Simulation summary

[r2SCAN+rVV10] Ga₂PN (space group #38): volumetric mass density = 4.565 g/cm^3, ⟨d_NN⟩ = 1.949 angstrom, lattice parameter a = 3.599 angstrom, c = 6.106 angstrom, mean first-shell distance ⟨R⟩ for the Ga site = 1.897 angstrom
[vdW-DF3-opt2] CdI2-type silicon disulfide, +1% uniaxial strain along [11-20], other dimensions held: total energy per atom referenced to zero strain = 1.094 meV atom⁻¹, uniaxial tensile stress (negative in compression) = 1.915 GPa
[r2SCAN] Nb₂V₃Cr(011̄2) slab (space group #166), terminated by Nb over 2 V and, on the other side, terminated by VCr over Nb: surface energy γ̄ (mean of top and bottom surfaces) = 3.08 J/m², directionally averaged mean tensile surface stress f = 2.5 N/m
[GFN1-xTB (tight binding)] W₂Mo₂S₇Se (space group #156), +0.75% biaxial strain in the (0001) plane (remark: doubtful: it relaxed to a cell whose proportions differ from the given one's by over 8%): min. optical phonon freq. at Γ (imag. as negative) = 14.93 cm⁻¹
[r2SCAN] dipotassium disulfide (space group #71): min. optical phonon freq. at Γ (imag. as negative) = 97.27 cm⁻¹, one-third of the trace of the high-frequency dielectric tensor = 2.761, long-wavelength refractive index n_∞ averaged over polarisation directions = 1.662
[r2SCAN with HSE06 band edges] quartz-type germania, substitutional F on the O site, in the growth that favours it most: formation energy at the VBM for charge state +1 = -2.58 eV, formation energy at the VBM for charge state 0 = 1.92 eV, formation energy at the VBM for charge state -1 = 5.56 eV
[r2SCAN] Sr₃RuO₆(213̄4) slab (space group #148), terminated by Sr over SrO₆, Sr and 2 Ru: surface energy γ = 0.72 J/m²
[r2SCAN+rVV10] Ba₄Te₃Se (space group #65), at 300 K: frequency below which phonons contribute 50% of κ_L = 44 cm⁻¹, frequency below which phonons contribute 90% of κ_L = 81 cm⁻¹